With r2SCAN+rVV10, we obtain for CuAsTe2 (space group Pnma, #62) a net magnetic moment of 0.00 μB per formula unit.
Calculations on Nb4O5 (space group P42/nmc, #137) with DFT-r2SCAN yield a net magnetic moment of 0.00 μB per formula unit.
Calculations on CoZn (space group P4/mmm, #123) with vdW-DF-cx (remark: doubtful; other calculations of this phase find no net moment) yield a net magnetic moment of 1.07 μB per formula unit.
With DFT-r2SCAN, we obtain for ThTe (space group Fm-3m, #225) a net magnetic moment of 0.00 μB per formula unit.
Calculations on Li3Mn2GaO6 (space group C2/m) with DFT-r2SCAN yield a net magnetic moment of 0.00 μB per formula unit.
With DFT-PBE, we obtain for L21 Fe2NbGa a net magnetic moment of 0.00 μB per formula unit.
Calculations on Cs2NaMoF6 (space group Fm-3m, #225) with r2SCAN+U (remark: the magnetic order is undecided) yield a net magnetic moment of 3.0 μB per formula unit.
Calculations on Cd4OS3 (space group Pmn21, #31) with r2SCAN+rVV10 yield a net magnetic moment of 0.00 μB per formula unit.
Calculations on Ca3La2Bi4 (space group P-3m1, #164) with DFT-r2SCAN yield a net magnetic moment of 0.00 μB per formula unit.
Calculations on CdMoTe2 (space group Cm, #8) with r2SCAN+rVV10 yield a net magnetic moment of 0.00 μB per formula unit.
Calculations on alpha-AlF3 with DFT-r2SCAN yield a net magnetic moment of 0.00 μB per formula unit.
With r2SCAN+U, we obtain for SrBiFeTiO6 (space group R3, #146) a net magnetic moment of 0.00 μB per formula unit.
With r2SCAN+U, we obtain for majindeite (Mg2Mo3O8) a net magnetic moment of 0.00 μB per formula unit.
Calculations on K2LiFeO3 (space group Cmme, #67) with PBE+U yield a net magnetic moment of 0.00 μB per formula unit.
Calculations on orthorhombic LaYO3 (space group Pnma) with HSEsol yield a net magnetic moment of 0.00 μB per formula unit.
With DFT-HSE06, we obtain for PbCaRu2O6 (space group I-42m, #121) (remark: another spin order may be lower) a net magnetic moment of 4.00 μB per formula unit.
With DFT-r2SCAN, we obtain for TbAgOS (space group P4/nmm, #129) (remark: 4f moments left out) a net magnetic moment of 0.00 μB per formula unit.
With DFT-HSE06, we obtain for CoAu2In2 (space group P3m1, #156) (remark: another spin order may be lower) a net magnetic moment of 1.98 μB per formula unit.
With r2SCAN+rVV10, we obtain for RbGdPdO3 (space group C2/m, #12) a net magnetic moment of 0.00 μB per formula unit.
Calculations on UAgAl (space group P63/mmc, #194) with SCAN+rVV10 (remark: another spin order may be lower) yield a net magnetic moment of 3.22 μB per formula unit.
Calculations on Fe2Ga2S5 (space group P63/mmc, #194) with r2SCAN+rVV10 yield a net magnetic moment of 0.00 μB per formula unit.
With DFT-HSE06, we obtain for LiFeSe2 (space group I-42d) (remark: not the ground state) a net magnetic moment of 3.0 μB per formula unit.
With DFT-r2SCAN, we obtain for KCaI3 (space group R3c) a net magnetic moment of 0.00 μB per formula unit.
With DFT-r2SCAN, we obtain for NaLiAs2S4 (space group P1, #1) a net magnetic moment of 0.00 μB per formula unit.